At the r²SCAN with independent particles and HSE06's gap, at long wavelengths level, CsHgScSe3 (P3m1) (gap: HSE06, wavelength: 2000, thickness: 500) shows an index of refraction n(λ → ∞) at the independent-particle level of 2.58 and an IPA birefringence Δn(0) in the static limit of 0.002.
According to r2SCAN, Y3Pt2Si2 (Cmcm) has a wavelength at the reflectance minimum of 400 nm and a reflectance at the dip of 33 %.
According to r²SCAN+rVV10, Ba2CdS3 (Pnma) has an rms displacement of S along the a axis at 298 K of 0.103 Å, an rms displacement of S along the b axis at 298 K of 0.102 Å and a √⟨u_c²⟩ of S at 298 K of 0.107 Å.
At the r²SCAN+rVV10 level, Ba2SnS4 (Ama2) shows an EFG Vzz (Sn) of 3.44 ×10²¹ V/m² and an EFG asymmetry parameter η at the Sn site of 0.14.